Calculated properties

r²SCAN+rVV10 predicts that AlPoI in P21/c, no. 14 has an energy above the ground-state hull of 0.0 meV/atom, an E_coh per atom of 3.06 eV per atom, a crystal density of 5.38 g/cm³ and a formation energy E_f calculated with spin–orbit coupling (SOC) of -0.433 eV per atom.

r²SCAN+rVV10 predicts that RbBiSeS in R3m has an energy above the ground-state hull of 22 meV/atom, an E_coh per atom of 3.19 eV per atom, a crystal density of 5.60 g/cm³ and a formation energy E_f calculated with spin–orbit coupling (SOC) of -0.822 eV per atom.

r²SCAN+rVV10 gives Cs3TaS4 in Pnma an energy above the ground-state hull of 0.0 meV/atom, an E_coh per atom of 4.42 eV per atom, a crystal density of 4.16 g/cm³ and a formation energy E_f calculated with spin–orbit coupling (SOC) of -1.549 eV per atom.

r²SCAN predicts that lithium strontium orthosilicate (Li2SrSiO4) in I-42m, no. 121 has an energy above the ground-state hull of 10 meV/atom, an E_coh per atom of 5.51 eV per atom and a crystal density of 3.62 g/cm³.

r²SCAN gives CaMg2P2 in P-3m1, no. 164 an energy above the ground-state hull of 0.0 meV/atom, an E_coh per atom of 3.60 eV per atom and a crystal density of 2.32 g/cm³.

r²SCAN+rVV10 predicts that BaCeAgSe2S in Cmcm, no. 63 has an energy above the ground-state hull of 0.0 meV/atom, an E_coh per atom of 4.90 eV per atom and a crystal density of 5.90 g/cm³.

r²SCAN+U predicts that Ba10Y5Cu15O32 in P-1, no. 2 has an energy above the ground-state hull of 10 meV/atom and a crystal density of 6.17 g/cm³.

r²SCAN+rVV10 gives C4H5ON2I in P-1, no. 2 an energy above the ground-state hull of 380 meV/atom, an E_coh per atom of 4.41 eV per atom, a crystal density of 2.46 g/cm³ and a formation energy E_f calculated with spin–orbit coupling (SOC) of -0.068 eV per atom.

r²SCAN+rVV10 gives AcPdI in R-3m, no. 166 an energy above the ground-state hull of 22 meV/atom, an E_coh per atom of 4.51 eV per atom, a crystal density of 7.29 g/cm³ and a formation energy E_f calculated with spin–orbit coupling (SOC) of -1.253 eV per atom.

r²SCAN+rVV10 predicts that SiH2Br2 in Fdd2, no. 43 has an energy above the ground-state hull of 13 meV/atom, an E_coh per atom of 2.95 eV per atom and a crystal density of 2.76 g/cm³.

r²SCAN+U gives Cu9Ti2O6(B2O5)2(BO3)2 in P-1 an energy above the ground-state hull of 37 meV/atom and a crystal density of 4.22 g/cm³.

r²SCAN gives CoInZrSe3 in Cmcm, no. 63 an energy above the ground-state hull of 105 meV/atom, an E_coh per atom of 4.31 eV per atom and a crystal density of 5.95 g/cm³.

r²SCAN+U gives Sr2CrTaO6 in I4/m, no. 87 an energy above the ground-state hull of 0.0 meV/atom, a crystal density of 6.83 g/cm³ and a formation energy E_f calculated with spin–orbit coupling (SOC) of -3.209 eV per atom.

r²SCAN predicts that AgMg(SO4)2 in C2/m has an energy above the ground-state hull of 11 meV/atom, an E_coh per atom of 4.34 eV per atom and a crystal density of 3.66 g/cm³.

r²SCAN+rVV10 gives C3H6N8O3 in P21/c an energy above the ground-state hull of 489 meV/atom, an E_coh per atom of 4.24 eV per atom and a crystal density of 1.90 g/cm³.

r²SCAN predicts that SrNb(BO3)2 in P-1, no. 2 has an energy above the ground-state hull of 71 meV/atom, an E_coh per atom of 6.60 eV per atom and a crystal density of 4.14 g/cm³.

r²SCAN+rVV10 predicts that KPaI6 in C2/m, no. 12 has an energy above the ground-state hull of 0.0 meV/atom, an E_coh per atom of 3.26 eV per atom, a crystal density of 4.60 g/cm³ and a formation energy E_f calculated with spin–orbit coupling (SOC) of -1.204 eV per atom.

r²SCAN gives Ba3Ce2PuO9 in P-3m1, no. 164 an energy above the ground-state hull of 46 meV/atom, an E_coh per atom of 6.21 eV per atom, a crystal density of 6.90 g/cm³ and a formation energy E_f calculated with spin–orbit coupling (SOC) of -3.373 eV per atom.

r²SCAN+rVV10 gives Mo3Te4Se2 in P3m1, no. 156 an energy above the ground-state hull of 38 meV/atom, an E_coh per atom of 4.13 eV per atom, a crystal density of 7.16 g/cm³ and a formation energy E_f calculated with spin–orbit coupling (SOC) of -0.410 eV per atom.

r²SCAN gives TlHgScF6 in P312, no. 149 an energy above the ground-state hull of 62 meV/atom, an E_coh per atom of 4.13 eV per atom, a crystal density of 5.55 g/cm³ and a formation energy E_f calculated with spin–orbit coupling (SOC) of -2.787 eV per atom.

r²SCAN+rVV10 predicts that Ba4AsH5 in C2/m has an energy above the ground-state hull of 80 meV/atom, an E_coh per atom of 3.13 eV per atom and a crystal density of 4.24 g/cm³.

r²SCAN+U gives Pu2Cl5 in C2/c, no. 15 an energy above the ground-state hull of 0.0 meV/atom and a crystal density of 6.06 g/cm³.

r²SCAN+rVV10 gives CeCl2F2 in Cmmm an energy above the ground-state hull of 76 meV/atom, an E_coh per atom of 4.84 eV per atom and a crystal density of 4.16 g/cm³.

r²SCAN+rVV10 gives CsLaSn2Br8 in P-1 an energy above the ground-state hull of 99 meV/atom, an E_coh per atom of 3.44 eV per atom, a crystal density of 4.22 g/cm³ and a formation energy E_f calculated with spin–orbit coupling (SOC) of -1.448 eV per atom.

r²SCAN predicts that La4GaSb in C2/c, no. 15 has an energy above the ground-state hull of 76 meV/atom, an E_coh per atom of 4.23 eV per atom, a crystal density of 6.56 g/cm³ and a formation energy E_f calculated with spin–orbit coupling (SOC) of -0.715 eV per atom.

r²SCAN+rVV10 gives Y3SeBr4Cl3 in P3m1 an energy above the ground-state hull of 45 meV/atom, an E_coh per atom of 4.63 eV per atom and a crystal density of 3.66 g/cm³.

r²SCAN+U predicts that Na6TiCl8 in R-3m, no. 166 has an energy above the ground-state hull of 0.0 meV/atom and a crystal density of 2.23 g/cm³.

r²SCAN+rVV10 predicts that Fr2TaOCl5 in I4mm, no. 107 has an energy above the ground-state hull of 0.0 meV/atom, a crystal density of 5.03 g/cm³ and a formation energy E_f calculated with spin–orbit coupling (SOC) of -2.213 eV per atom.

r²SCAN predicts that sinnerite (Cu6As4S9) has an energy above the ground-state hull of 32 meV/atom, an E_coh per atom of 3.50 eV per atom and a crystal density of 4.46 g/cm³. In the lab, Cu6As4S9 (P1) shows a density of 4.46 g/cm³ (sinnerite, synthetic, calculated from cell, X-ray cell).

r²SCAN+U gives rock salt nickel oxide an energy above the ground-state hull of 0.0 meV/atom and a crystal density of 6.78 g/cm³. As measured, it has a density of 6.8 g/cm³ (theoretical density).

r²SCAN+U gives Pb2V3O9 in Cc, no. 9 an energy above the ground-state hull of 5 meV/atom, a crystal density of 6.17 g/cm³ and a formation energy E_f calculated with spin–orbit coupling (SOC) of -2.124 eV per atom.

r²SCAN gives Ag5Cu3(PO4)4 in C2/c, no. 15 an energy above the ground-state hull of 17 meV/atom, an E_coh per atom of 4.48 eV per atom and a crystal density of 5.36 g/cm³.